DFT results

Crystal  Method  Remark  Result
F-43m AlAs(110) on F-43m BP(110)  r²SCAN+rVV10  -  ideal work of separation (W_sep) 1.62 J/m²; minimum distance across the interface d_min 2.07 angstrom; interface dipole potential -1.01 eV
Ti-terminated tetragonal perovskite-type lead titanate (100) with a tin(100) overlayer  r²SCAN+rVV10  this method failed a lab check: a work of adhesion's change between two substrates  separation work 0.58 J/m²; interfacial work of adhesion (bounded above by 2γ of the metal) 0.58 J/m²; wetting angle θ 91 °
4H SiC(11-20) on Cmcm MgTi2O5(110)  r²SCAN+rVV10  -  ideal work of separation (W_sep) 2.21 J/m²; minimum distance across the interface d_min 1.70 angstrom; interface dipole potential 1.56 eV
tantalum(110) (Im-3m) on indium nitride (10-10) (P6₃mc)  r²SCAN+rVV10  this method failed a lab check: work of separation  ideal work of separation (W_sep) 3.92 J/m²
Fm-3m NdSe(100) on P63/mmc SrAgP(10-10)  r²SCAN+rVV10  this method failed a lab check: work of separation  ideal work of separation (W_sep) 0.695 J/m²
Cmc21 Mg2PN3(100) on Fm-3m PbSe(110)  r²SCAN+rVV10  -  ideal work of separation (W_sep) 0.74 J/m²; minimum distance across the interface d_min 2.34 angstrom; interface dipole potential -1.03 eV
iridium(110) (Fm-3m) on potassium triselenide (100) (Cmc2₁), fit 2  r²SCAN+rVV10  this method failed a lab check: work of separation  ideal work of separation (W_sep) 2.05 J/m²
P63/mmc La(0001) on Fm-3m CoSi2(111)  r²SCAN+rVV10  -  ideal work of separation (W_sep) 3.76 J/m²; minimum distance across the interface d_min 2.97 angstrom; contact potential difference V_CPD -1.84 eV
Fm-3m Pt(100) on Fm-3m GdSb(100)  r²SCAN+rVV10  -  ideal work of separation (W_sep) 3.33 J/m²; minimum distance across the interface d_min 2.64 angstrom; contact potential difference V_CPD 1.71 eV
bismuth vanadate (010) (Pbcn) on Ca₃VN₃(100) (Cmcm)  r²SCAN+rVV10  -  ideal work of separation (W_sep) 1.15 J/m²; minimum distance across the interface d_min 2.23 angstrom; interface dipole potential 2.80 eV
ruthenium dioxide (110) (P4₂/mnm) on calcium oxide (100) (Fm-3m), fit 2  r²SCAN+rVV10  this method failed a lab check: work of separation  ideal work of separation (W_sep) 0.675 J/m²
cobalt distannide (101) (I4/mcm) on ruthenium(10-11) (P6₃/mmc), fit 4  r²SCAN+rVV10  -  ideal work of separation (W_sep) 3.53 J/m²; minimum distance across the interface d_min 2.55 angstrom; contact potential difference V_CPD -0.648 eV